Computed values

According to r²SCAN+rVV10, In4Te3 (Pnnm) (at 300 K) has a cubic anharmonicity of the forces at classical thermal amplitudes as a percentage of the harmonic term of 24, a four-phonon share of heat-carrying phonon scattering in per cent of 17 and a percentage contribution of tunneling to thermal conductivity of 17.